DFT results

According to r2SCAN+U+rVV10, TlGeVBr$_{6}$ (#149) has a vanadium site moment of 1.91 Bohr magnetons.

At the r2SCAN level, NaPtTeO₆ (P3̄1c) shows a platinum site moment of 0.28 Bohr magnetons and an oxygen site moment of 0.10 Bohr magnetons.

At the r2SCAN level, Co$_{3}$Fe (#71) shows an iron site moment of 3.00 Bohr magnetons.

At the r2SCAN level, KGd(SO$_{4}$)$_{2}$·H$_{2}$O (#14) shows a gadolinium site moment of 6.88 Bohr magnetons.